First-principles data

compound; space group; system; functional; remark; formation energy ΔEf with the Fermi level at the center of the bandgap [eV]
Ba2OTe; P4/nmm, no. 129; N dopant on a Te site (N_Te), at the defect's most favorable μ limit; r2SCAN+rVV10 with HSE06 band edges; -; 2.34
MgZnO2; P3m1; O vacancy, site 1a at 0 0 0.61, in the growth that favours it most; r2SCAN with HSE06 band edges; further charges may be stable; 0.93